Computed values

formula; space group; method; remark; ratio of bulk modulus to shear modulus; longitudinal sound velocity [km/s]; sound velocity vT (shear mode) [km/s]; average sound speed v_avg [km/s]; θD [K]; κ_min [W m⁻¹ K⁻¹]
tetragonal InPt2Ba5; No. 140; DFT-r2SCAN; metallic, and in good metals electrons carry most of the heat; 2.59; 2.48; 1.25; 1.40; 125; 0.25
MgZnMnF6; P-31c; r²SCAN+U; -; 2.48; 6.05; 3.10; 3.47; 455; 1.3